1. monoclinic SnSi3GeC3 (Cm, #8): GFN1-xTB (tight binding) cell volume V 232.4 Å³, number of atoms in the cell 16
2. Sc2MoTc3 (P63/mmc): DFT (LDA) cell volume V 196.3 Å³, number of formula units Z 2, volume per atom 16.36 Å³
3. GdMgPd2 (Fm-3m): DFT (r2SCAN) cell volume V 309.1 Å³, number of formula units Z 4
4. SrCaP2Se6 (R3): HSEsol cell volume V (hexagonal axes) 837.0 Å³, number of atoms in the cell 30
5. Zr4C3O (Pm-3m): DFT (r2SCAN) cell volume V 102.2 Å³, number of atoms in the cell 8
6. monoclinic molybdenum(IV) sulfide (C2/m, #12): r²SCAN+rVV10 cell volume V (12 atoms) 216.6 Å³
7. tetragonal Ti2MoW3Al10 (P4mm, #99): DFT (LDA) cell volume V (16 atoms) 236.2 Å³
8. α-quartz GeO2 (P3121): PBEsol+D3(BJ) cell volume V 118.2 Å³, number of formula units Z 3
9. cubic copper(I) tetracyanoborate (P-43m, #215): OFR2 cell volume V (Z = 1) 156.1 Å³
10. tetragonal CuTa4W5 (P4/mmm, #123): DFT (r2SCAN) cell volume V 162.6 Å³, number of atoms in the cell 10
11. orthorhombic Sn2Cd2SeTe3 (Cmmm, #65): DFT (r2SCAN) cell volume V 460.1 Å³, number of atoms in the cell 16
12. Cu2Cd Laves phase (P6_3/mmc, #194): DFT (r2SCAN) cell volume V 171.5 Å³, number of atoms in the cell 12
13. hexagonal EuTiCr3As5 (P6_3mc, #186): DFT (r2SCAN) cell volume V 373.6 Å³, number of atoms in the cell 20
14. rhombohedral Ga3AlBN5 (R3m, #160): PET-OMAD-S (machine-learned potential) cell volume V (hexagonal axes) 303.2 Å³, number of atoms in the cell 30
15. tetragonal RbAgSe (P4/nmm, #129): DFT (r2SCAN) cell volume V (6 atoms) 169.7 Å³
16. hexagonal gallium(III) nitride (P6_3/mmc, #194): MACE-MPA-0 (machine-learned potential) cell volume V (Z = 2) 38.74 Å³
17. monoclinic HgGeS (P2_1/m, #11): r²SCAN+rVV10 cell volume V 145.6 Å³, number of formula units Z 2
18. Sc2OsZn (Fm-3m): r²SCAN+rVV10 cell volume V 272.2 Å³, number of atoms in the cell 16, volume per atom 17.01 Å³
19. rock-salt SrO (Fm-3m): rigid-ion Morse (force field) cell volume V 136.2 Å³, number of formula units Z 4
20. monoclinic Pd2AsTe (P2_1/c, #14): DFT (r2SCAN) cell volume V 314.9 Å³, number of atoms in the cell 16
21. monoclinic Cs2KRbAu2P2 (Pm, #6): DFT (LDA) cell volume V 237.9 Å³, number of atoms in the cell 8
22. Ba3GaTiN4 (Pnna): DFT (r2SCAN) cell volume V 667.8 Å³, number of atoms in the cell 36
23. Tm5Ni2In4 (Pbam): DFT-PBE cell volume V 499.6 Å³, number of formula units Z 2
24. hexagonal MoRu3 (P-6m2, #187): DFT (r2SCAN) cell volume V 56.08 Å³, number of formula units Z 1